{"compound": "amorphous C41H20N9Si30 (ρ = 2.098 g/cm³)", "method": "r²SCAN+rVV10", "remark": "a learned potential made the glass", "pressure in the simulation cell [GPa]": -2.5}